First-principles data

- Al3Te4 in Fd-3m: DFT-PBEsol volume of the unit cell 1542 Å³, number of formula units Z 8